Simulation summary

Formula, Symmetry, System, Functional, N(E) within ~0.4 eV of EF [states/eV per atom]
Ag3Al2Cu3, "P2_1/m, no. 11", 2 + 2 superlattice, r2SCAN+rVV10, 0.281